Computed values

Task: estimate the r2SCAN with HSE06 band edges result for Nᵢ in Hf₂N₂S [No. 164] (under the most favorable growth conditions for the defect).
Answer: formation energy at the VBM for charge state +1 4.17 eV, formation energy at the VBM for charge state 0 4.35 eV, formation energy at the VBM for charge state -1 4.71 eV, formation energy at the VBM for charge state -2 7.27 eV and formation energy at the VBM for charge state -3 8.03 eV

Q: What does r²SCAN give for Y2Cu3AgAl4 [P-4m2]?
A: The C11 is 153 GPa, the C12 is 57.8 GPa, the C13 is 81.5 GPa, the C33 is 139 GPa, the C44 is 53.0 GPa and the C66 is 46.6 GPa.

Q: What does LDA give for B2 KH (+2.4% biaxial strain parallel to (001), zero out-of-plane strain)?
A: The total energy per atom referenced to zero strain is 3.678 meV per atom and the average in-plane normal stress (+ tensile, − compressive) is 1.379 GPa.

Task: estimate the r2SCAN+rVV10 result for Tl2NdPmSe4 [P2/m].
Answer: mean atomic volume 30.2 Å^3/atom